Computed values

CaLaSe2 (P4/mmm) by r2SCAN+rVV10 → formation energy from the elements -2.26 eV atom⁻¹
In₃Ga₃Sb₂As₂P₂ (No. 8) by DFT-HSE06 → formation energy from the elements -0.30 eV atom⁻¹
Sr₂HfZn (No. 63) by DFT-r2SCAN → formation energy from the elements 0.00 eV atom⁻¹
VAu7 (Fm-3m) by DFT-r2SCAN → formation energy from the elements 0.02 eV atom⁻¹
Ag₃NbSe₃Te (No. 160) by DFT-PBEsol → formation energy from the elements -0.34 eV atom⁻¹
BaGe6 (Cmcm) by DFT-r2SCAN → formation energy from the elements -0.18 eV atom⁻¹
K₃Ba₂AmO₆ (No. 12) by DFT-r2SCAN → formation energy from the elements -2.37 eV atom⁻¹
Y₄C₅ (No. 55) by DFT-r2SCAN → formation energy from the elements -0.47 eV atom⁻¹
Ba₃Cu₂O₅ (No. 71) by DFT-r2SCAN → formation energy from the elements -2.02 eV atom⁻¹
Mg4AuSn (Pnma) by DFT-r2SCAN → formation energy from the elements -0.34 eV atom⁻¹
ordered AgIn₀.₅Ga₀.₅Te₂ (No. 82) by r2SCAN+rVV10 → formation energy from the elements -0.31 eV atom⁻¹
LuFeSi (No. 63) by DFT-PBEsol → formation energy from the elements -0.63 eV atom⁻¹